r2SCAN meta-GGA predicts that ThCr2Si2-type CeIr₂Si₂ has a magnitude of the spin contribution to the cerium magnetic moment in the presence of SOC of 0.71 Bohr magnetons.
r2SCAN+U predicts that K2Cu2IrO6 [R-3m] has a magnitude of the spin contribution to the copper magnetic moment in the presence of SOC of 0.31 Bohr magnetons.
r2SCAN+U predicts that NiAl2TeO6 [C2/c] has a magnitude of the spin contribution to the nickel magnetic moment in the presence of SOC of 1.70 Bohr magnetons.
r2SCAN meta-GGA predicts that Ti₁₀CrBi₄Sb [I422] has a magnitude of the spin contribution to the chromium magnetic moment in the presence of SOC of 2.53 Bohr magnetons.
r2SCAN+U gives Ra2BiFeO6 [Fm-3m] a magnitude of the spin contribution to the iron magnetic moment in the presence of SOC of 3.93 Bohr magnetons.
r2SCAN meta-GGA predicts that Ni₃Rh₄Ir [C2/m] has a magnitude of the spin contribution to the nickel magnetic moment in the presence of SOC of 0.90 Bohr magnetons, a magnitude of the spin contribution to the iridium magnetic moment in the presence of SOC of 0.27 Bohr magnetons and a net spin moment μS from a spin-orbit calculation of 4.89 μB per formula unit.
r2SCAN meta-GGA gives Fe₂Pt₃Al [Cmmm] a magnitude of the spin contribution to the platinum magnetic moment in the presence of SOC of 0.27 Bohr magnetons and a net spin moment μS from a spin-orbit calculation of 7.16 μB per formula unit.
r2SCAN meta-GGA predicts that Ra₃Np₂N₆ [I4/mmm] has a magnitude of the spin contribution to the neptunium magnetic moment in the presence of SOC of 1.19 Bohr magnetons.